Formula & Space group & System & Theory & Lattice contribution to the thermal conductivity [W m-1 K-1] & κ$_{L}$ (isotopically pure) [W m-1 K-1] & Lattice contribution to the thermal conductivity with 100 nm grains [W m-1 K-1] & Lattice component of thermal diffusivity [mm²/s] & Isochoric volumetric heat capacity [MJ/(m³ K)] & Heat-capacity-weighted phonon–phonon linewidth in per cent of frequency \\
\hline
MgSi(BO3)2 & R-3 & at 300 K & r²SCAN & 25 & 26 & 17 & 9.0 & 2.81 & 0.69 \\